formula & symmetry & functional & fixed-lattice dE_VBM/dT at 300 K [meV/K] & zero-point renormalization of the valence band maximum at fixed lattice parameters [meV] & valence band edge shift at 300 K (fixed lattice) [meV] \\
\hline
hexagonal La3AgSnSe7 & P6_3 & DFT-r2SCAN & 0.25 & 44 & 101 \\
BaZnO2 & P3121 & DFT-r2SCAN & 0.46 & 239 & 321 \\